Computed values

formula & symmetry & theory & result \\
\hline
FeRh₅Ir₂ & I4/mmm & DFT-r2SCAN & C11 449 GPa; C12 210 GPa; C13 195 GPa; C33 415 GPa; C44 191 GPa; C66 202 GPa \\
KNbOCl4 & C2 & r2SCAN+rVV10 & C46 -2.6 GPa \\
Li₂Eu₅O₈ & C2/m & DFT-r2SCAN & C11 187 GPa; C12 73.6 GPa; C13 101 GPa; C22 212 GPa; C23 73.0 GPa; C33 260 GPa \\
Zr₄C₂BiAs & P-6m2 & DFT-r2SCAN & C11 233 GPa; C12 99.9 GPa; C13 93.7 GPa; C33 240 GPa; C44 91.4 GPa \\
SnN₂F₄ & P-1 & r2SCAN+rVV10 & C11 133 GPa; C12 20.5 GPa; C13 3.9 GPa; C22 23.0 GPa; C23 3.6 GPa; C33 17.7 GPa \\
hollandite KCr₄O₈ & - & r2SCAN+U & C11 196 GPa; C12 156 GPa; C13 86.0 GPa; C33 377 GPa; C44 76.0 GPa; C66 44.2 GPa \\
PZT 75/25 & Cm & DFT-r2SCAN & C11 183 GPa; C12 72.2 GPa; C13 106 GPa; C22 237 GPa; C23 99.8 GPa; C33 160 GPa \\
CuNi₂IrO₆ & R3 & r2SCAN+U & C15 -15.1 GPa \\